First-principles data

Mg14ZnGa [P-6m2] was studied in r²SCAN, where its energy above hull equals 36 meV/atom, its cohesive energy equals 1.78 eV/atom, its states at Fermi level equals 0.36 per eV per atom, its unenhanced Sommerfeld coefficient equals 13.6 mJ/(mol K²) and its density equals 2.32 g/cm³.